First-principles data

β-USi₂ by r²SCAN → largest spin moment within a sphere 2.14 μB
CrAgSe₂ (R3m) by r²SCAN → largest spin moment within a sphere 2.93 μB; vs lab value: ordered moment 2.55 μB (for Cr, powder neutron diffraction)
Mn₂YSi₃ (Cmcm) by r²SCAN → largest spin moment within a sphere 1.98 μB, best other order less best altermagnet -321 meV per magnetic atom
mullite-type Mn₂GdO₅ by r²SCAN+U → largest spin moment within a sphere 6.88 μB, best other order less best altermagnet -3.0 meV per magnetic atom
Co₂RbCl₆ (C2/c) by r²SCAN+U+rVV10 → largest spin moment within a sphere 2.64 μB, mean spin splitting in the top 1 eV of filled states 0.025 eV, mean spin splitting in the bottom 1 eV of empty states 0.031 eV, best other order less best altermagnet 8.6 meV per magnetic atom
AuCu₄Mn (F4̄3m) by r²SCAN → largest spin moment within a sphere 4.24 μB
PtMgBiO₆ (P4₂nm) by r²SCAN → largest spin moment within a sphere 0.27 μB, best other order less best altermagnet -22 meV per magnetic atom
Ir₄GdB₄ (P4₂/n) by r²SCAN → largest spin moment within a sphere 7.01 μB